Calculated properties

| Compound | Symmetry | Theory | Remark | Net magnetic moment [μB per formula unit] |
|---|---|---|---|---|
| Li2Mn3O8Se | #166 | PBE+U | another spin order may be lower | 12.75 |
| Ta-Nb-Ru compound Ta4Nb4Ru | #139 | r²SCAN+rVV10 | - | 0.00 |
| FePtO3 (iron platinum oxide) | #148 | TASK | not the ground state | 0.00 |
| K3Li2Ti2F11 (potassium lithium titanium fluoride) | #99 | r²SCAN+U | the magnetic order is undecided | 0.50 |
| Co3Mn2Ni3Pt3W | #2 | hybrid DFT (HSE06) | another spin order may be lower | 16.13 |
| InHfS2 (indium hafnium sulfide) | #160 | DFT (r2SCAN) | - | 0.00 |
| Bi4Se5 (bismuth selenide) | #164 | DFT (r2SCAN) | - | 0.00 |
| Na2CeCl5 (sodium cerium chloride) | #63 | r²SCAN+U | - | 1.00 |
| YGdO3 (yttrium gadolinium oxide) | #156 | LDA (VWN) | other calculations of this phase find no net moment | 7.0 |
| As4CdSi2Zn | #121 | DFT (r2SCAN) | - | 0.00 |
| LaCoN (lanthanum cobalt nitride) | #131 | DFT (r2SCAN) | - | 0.00 |
| Ga2SiTe | #122 | HSEsol | - | 0.00 |
| Sr6V5O15 (strontium vanadium oxide) | #1 | PBE+U | another spin order may be lower | 6.99 |
| UIrSi (uranium iridium silicide) | #62 | EV93 | other calculations of this phase find no net moment | 1.32 |
| PtSc6Br10 (platinum scandium bromide) | #2 | r²SCAN+rVV10 | - | 0.00 |
| In4Se3 | Pnnm | r²SCAN+rVV10 | - | 0.00 |
| FeLaNaO6Ta | #216 | DFT-PBEsol | doubtful; another spin order may be lower | 4.73 |
| Nb-Cr compound NbCr | #221 | DFT (r2SCAN) | - | 0.8 |
| Li5PdSe | P4/mmm | DFT (r2SCAN) | - | 0.00 |
| DyPt3Si2 (dysprosium platinum silicide) | #12 | DFT (r2SCAN) | 4f moments left out | 0.00 |
| BeGeN2 | P-4m2 | hybrid DFT (HSE06) | - | 0.00 |
| CsFePuS3 (cesium iron plutonium sulfide) | #11 | r²SCAN+rVV10 | - | 1.00 |
| KSr2RuO5 (potassium strontium ruthenium oxide) | #71 | DFT (r2SCAN) | not the ground state | 3.00 |
| SrSnAs (strontium tin arsenide) | #129 | DFT (r2SCAN) | - | 0.00 |